Crystal & Symmetry & System & Theory & Result \\
\hline
BeAl₂O₄(100)/BiCuS₂(001) heterointerface & - & - & r2SCAN+rVV10 with HSE06 band edges & valence offset (film less substrate) -1.23 eV; conduction offset (film less substrate) 5.98 eV \\
rhombohedral ScCa₂BiO₆ & R3, No. 146 & - & r²SCAN & volume 13.2 Å³/atom \\
anti-rutile Ti₂N & - & (111) facet & r²SCAN & surface energy 2.49 J/m2 \\
gamma-Ni₂SiO₄ & - & (110) facet, terminated by half a layer of NiO₂, with NiSiO₂ beneath, from the bulk band edges & HSE06 & surface ionization energy 8.18 eV \\
tetragonal Ti₂FePd₉ & P4/mmm, No. 123 & - & CHGNet 0.3.0 (machine-learned potential) & volume 15.0 Å³/atom \\
triclinic RbAlSi₃O₈ & P1̄, No. 2 & - & HSE06 & computed least direct gap 6.88 eV; computed band gap with spin-orbit coupling 6.80 eV \\
rhombohedral LaPtCu₂ & R3m, No. 160 & - & HSE06 & density of states within about 0.2 eV of the Fermi level 0.335 states/eV per atom; mean Fermi velocity 5.793 10⁵ m/s \\
monoclinic Sn₂Cl₃F & C2/m, No. 12 & - & r2SCAN+rVV10 shifted to the HSE06 gap & refractive index at 589 nm (at 13° from c) 2.13; refractive index at 589 nm (at 38° from a) 2.15; refractive index at 589 nm (along b) 2.18 \\
monoclinic RbNaAg₂Se₂ & C2/m, No. 12 & - & r2SCAN+D3(BJ)-ATM & computed band gap 2.20 eV \\
tetragonal Tl₃H₂F & I4/mmm, No. 139 & on the lattice of K3H2F & r²SCAN & computed band gap 0.00 eV \\
orthorhombic Sc₂MgNi₂ & Immm, No. 71 & - & r²SCAN & interband ε2 (3 eV) 14; interband ε2 (5 eV) 5.9 \\
BaCaMgSbAs & Cmc21 & - & r2SCAN+rVV10 & shear modulus 28.0 GPa; Young's modulus 68.8 GPa; Poisson ratio 0.23; density 4.34 g/cm³; hydrostatic bulk modulus 41.7 GPa; universal anisotropy index 0.19 \\
Zn₀.₇₅Mg₀.₂₅TiO₃ & R3̄, No. 148 & random mixed crystal & HSE06 & gaps to the conduction edge at other points (near k = (0.13, 0.11, 0.35)) 5.07 eV \\
tetragonal W₂AlSi₃ & P4mm, No. 99 & - & r²SCAN & permittivity at 633 nm (ε1) 15; permittivity at 633 nm (ε2) 8.9 \\
monoclinic KNbO(P₂O₇) & P2₁/c, No. 14 & - & an optimally tuned hybrid (PBE-based) & tuned share of exact exchange at short range 39.4 %; spread of the Wannier function that it's tuned on 0.90 Å² \\
rhombohedral InAsO₃ & R3m, No. 160 & - & ensemble Monte Carlo (on r2SCAN's valleys corrected by HSE06) & maximum drift velocity of electrons 1.63 10⁷ cm/s; field at which electrons reach 90% of their maximum velocity 380 kV/cm; electron mobility along the field by Monte Carlo 110 cm²/(V s); mean energy of electrons at 300 kV/cm 0.098 eV; mean velocity of electrons over their first 50 nm at 300 kV/cm 1.30 10⁷ cm/s; drift velocity of electrons at 300 kV/cm 1.33 10⁷ cm/s \\